Computed values

rev-vdW-DF2 gives BaCa₂Bi₃ [P-62m, hexagonal] a conventional cell volume of 453.0 Å³ and a number of atoms in the cell of 12.